DFT results

Within r2SCAN meta-GGA, La$_{2}$ZrN$_{2}$S$_{2}$ (I4/mmm) is found to have an electron effective mass for density of states calculations of 0.92 mₑ, an effective density of states for electrons at T = 300 K of 2.2e+19 per cm³, a splitting between the lowest and second-lowest conduction bands of 0.10 eV, a m$_{h}$ of 0.46 mₑ, a valence-band density-of-states effective mass of 1.1 mₑ and an effective valence band density of states (300 K) of 2.9e+19 per cm³.
Rh9IrZn2 (P4/mmm) was studied in r2SCAN meta-GGA, where its NN Rh–Ir separation equals 2.67 angstrom, its NN Rh–Rh separation equals 2.67 angstrom and its NN Rh–Zn separation equals 2.67 angstrom.
A neutral Ta vacancy in Hf3Ta2NbC6 (P-1) (24-atom cell) was studied in HISS, where its density of states N(E) averaged over approximately E$_{F}$ ± 0.4 eV equals 0.149 states/eV per atom.
CsSrF3 (R-3c) was studied in r2SCAN meta-GGA, where its ab-plane effective electron mass equals 0.48 mₑ and its electron effective mass along the c axis equals 0.46 mₑ.
Ba$_{3}$AuSi$_{2}$ (P2$_{1}$/c) was studied in r2SCAN meta-GGA, where its total spin magnetic moment with spin-orbit coupling equals 0.60 μB per formula unit.
Within HSE06 hybrid DFT, a carbon–copper defect pair (C$_{O}$–Cu$_{i}$) in baddeleyite-type HfO$_{2}$ (remark: a level of C_O–Cu_i may be missing) is found to have a spin magnetic moment in the 0 charge state of 1 Bohr magnetons and a spin magnetic moment in the -1 charge state of 0 Bohr magnetons.
Sn$_{3}$O$_{4}$ (Pbam) (calculated at 300 K) was studied in r2SCAN meta-GGA, where its lattice heat conductivity equals 6.3 W m-1 K-1, its k$_{L}$ (no isotope scattering) equals 6.4 W m-1 K-1, its lattice thermal conductivity of a polycrystal with 100 nm grains equals 4.4 W m-1 K-1, its lattice component of thermal diffusivity equals 3.1 mm²/s, its C$_{V}$/V equals 2.06 MJ/(m³ K) and its heat-capacity-weighted mean anharmonic linewidth relative to frequency (%) equals 2.2.
LaAu9Ga3 (C2/m) was studied in r2SCAN meta-GGA, where its Ga 4s orbital occupancy per atom equals 1.2, its gallium 4s band centre (filled states only, Fermi level at zero) equals -7.36 eV, its Ga 4p orbital occupancy per atom equals 2.5 and its gallium 4p band centre (filled states only, Fermi level at zero) equals -4.36 eV.
Within r²SCAN+U, CuHfF$_{6}$ (I4/mmm) is found to have an E_above_hull of 39 meV atom⁻¹, a ρ$_{calc}$ of 4.59 g/cm^3 and a ΔE$_{f}$ with SOC of -3.221 eV per atom.
Y$_{4}$Be$_{4}$Al$_{3}$Si (P$\bar{6}$m2) was studied in r2SCAN meta-GGA, where its mean atomic volume equals 18.9 Å³ per atom.
NiSbP (P21/c) was studied in r2SCAN meta-GGA, where its average partial charge on nickel by Bader partitioning equals -0.04 e, its average partial charge on antimony by Bader partitioning equals 0.40 e and its average partial charge on phosphorus by Bader partitioning equals -0.36 e.
Within r²SCAN+rVV10 with HSE06 band edges, interstitial Mg in Mg2CdTe3 (Cc) (remark: further charges may be stable) is found to have a number of unpaired spins in charge state +2 of 0.00 and a number of unpaired spins in charge state +1 of 1.
Within HSE06+SOC, n-type carriers in RhSbS$_{4}$ (C2/m) is found to have a maximum PF/τ at 300 K of 11 ×10¹⁰ W/(m K² s), a maximum PF/τ at 600 K of 22 ×10¹⁰ W/(m K² s) and a maximum PF/τ at 900 K of 32 ×10¹⁰ W/(m K² s).
A gallium antisite on the aluminum site in GaAl$_{7}$O$_{12}$ (R$\bar{3}$) (at (0.0, 0.5, 0.15), Wyckoff 18f, defect E$_{form}$ minimized over allowed chemical potentials) was studied in r²SCAN with HSE06 band edges (remark: further charges may be stable), where its formation energy (E$_{F}$ = E$_{g}$/2) equals 0.22 eV.
Within r²SCAN+U shifted to the HSE06 gap, Rb2V4O9 (P42/m) is found to have a refractive index in the long-wavelength limit of 1.85, an electronic part of the relative permittivity (ε$_{el}$) of 3.43, a real refractive index (589 nm) of 1.89, an optical birefringence (λ → ∞) of 0.144, an optical anisotropy Δn (589 nm) of 0.147 and a V-number of 28.
Ba$_{3}$SbO$_{6}$ (R$\bar{3}$) was studied in HSE06 hybrid DFT, where its maximum absolute local magnetic moment on O (atomic-sphere integration) equals 0.16 Bohr magnetons.